{"formula": "In3GaPAs3", "sg": "Cm", "xc": "DFT (r2SCAN)", "lattice constant a [angstrom]": 7.262, "length of lattice vector b [angstrom]": 4.198, "lattice parameter c [angstrom]": 13.84, "ρ_calc [g/cm^3]": 5.274, "nearest-neighbor distance averaged over all atoms [angstrom]": 2.545, "mean In–neighbor distance (4 nearest neighbors) [angstrom]": 2.598}
{"formula": "Mo3Nb2Ta", "sg": "No. 123", "case": "vanadium replacing Nb, substitution level 1/8", "xc": "DFT (r2SCAN)", "lattice constant a [angstrom]": 3.207, "lattice parameter c [angstrom]": 9.616, "mean dopant-site bond length (CN = 8) [angstrom]": 2.748, "ΔV/V (per-atom volumes) [%]": -1.113}
{"formula": "Al3Ga4InN8", "sg": "No. 8", "xc": "DFT (r2SCAN)", "lattice constant a [angstrom]": 11.75, "length of lattice vector b [angstrom]": 3.192, "lattice parameter c [angstrom]": 11.09}
{"formula": "GaHf5Sb3", "sg": "No. 193", "case": "Ge replacing Ga, substitution level 1/4", "xc": "DFT (r2SCAN)", "lattice constant a [angstrom]": 8.586, "lattice parameter c [angstrom]": 5.762, "mean dopant-site bond length (CN = 8) [angstrom]": 2.755, "ΔV/V (per-atom volumes) [%]": 0.078}
{"formula": "cubic Laves phase Co2Hf", "xc": "r²SCAN+D3", "lattice constant a [angstrom]": 6.859, "experiment": "a = 6.918 Å (C15 Cu2Mg type)"}
{"formula": "Ta4InC2As", "sg": "P-6m2", "case": "P substituting for As, 1 in 4", "xc": "DFT (r2SCAN)", "lattice constant a [angstrom]": 3.245, "lattice parameter c [angstrom]": 13.00, "mean dopant-site bond length (CN = 6) [angstrom]": 2.580, "ΔV/V (per-atom volumes) [%]": -0.522}
{"formula": "Mg2RaSeS2", "sg": "No. 71", "xc": "hybrid DFT (HSE06)", "lattice constant a [angstrom]": 4.216, "length of lattice vector b [angstrom]": 5.313, "lattice parameter c [angstrom]": 13.32, "ρ_calc [g/cm^3]": 4.651, "nearest-neighbor distance averaged over all atoms [angstrom]": 2.666, "mean S–neighbor distance (2 nearest neighbors) [angstrom]": 2.500}
{"formula": "IrBaK2O5", "sg": "No. 71", "case": "(001)-plane biaxial strain: +1%", "xc": "DFT (r2SCAN)", "lattice constant a [angstrom]": 3.885, "length of lattice vector b [angstrom]": 5.968, "lattice parameter c [angstrom]": 12.52, "ρ_calc [g/cm^3]": 5.582, "nearest-neighbor distance averaged over all atoms [angstrom]": 2.211, "minimum first-shell distance around Ir [angstrom]": 1.942}